{"compound": "MoFe4Rh", "space_group": "F-43m, cubic", "method": "r²SCAN", "bare intraband plasma frequency ħω_p [eV]": 3.17, "lowest plasmon frequency [eV]": 9.84, "quasi-static Q_LSPR (−ε1/ε2) at 633 nm": 0.07, "solar absorptivity of the opaque material [%]": 36, "visible light transmittance of a 10 nm film [%]": 13, "mean interband ε″ (800–2500 nm)": 55}
{"compound": "Ca2InBiAs", "space_group": "P21/m, monoclinic", "method": "r2SCAN+rVV10", "bare intraband plasma frequency ħω_p [eV]": 4.13, "lowest of the three principal unscreened plasma energies [eV]": 0.62, "lowest plasmon frequency [eV]": 12.55, "solar absorptivity of the opaque material [%]": 47, "hyperbolic bandwidth [eV]": 0.63}